Computed values

| compound | symmetry | case | theory | remark | result |
|---|---|---|---|---|---|
| NpK6O6 | R-3, #148 | - | hybrid DFT (HSE06) | - | computed VBM–CBM gap 4.16 eV |
| InMg2SrO | P4/mmm, #123 | - | DFT (r2SCAN) | - | electronic density of states near the Fermi level (within about 0.4 eV) 0.309 states/eV per atom |
| GaHf3Si2 (103) | Cmcm, #63 | - | DFT (r2SCAN) | - | E_vac − E_F 4.30 eV |
| Zn2Sr2As3 | C2/m, #12 | - | DFT (r2SCAN) | - | bulk modulus B_0 55 GPa |
| Bi2Ba3O | Pbam, #55 | - | r²SCAN+rVV10 | - | distance between the nearest barium and oxygen atoms 2.50 Å; closest Bi–Bi contact distance 3.02 Å |
| Ba3YWAs5 | C2/c | - | DFT (r2SCAN) | - | computed VBM–CBM gap 0.78 eV |
| MnCuK2Se4 | Fddd, #70 | - | r²SCAN+rVV10 | - | EFG tensor eigenvalue V_zz for Se 15.3 ×10²¹ V/m²; quadrupole asymmetry parameter for selenium 0.94 |
| CoLuH6 | R-3m, #166 | +1.5% biaxial strain in the (0001) plane | HSE06+BSE | doubtful | binding energy of the first direct exciton 0.492 eV |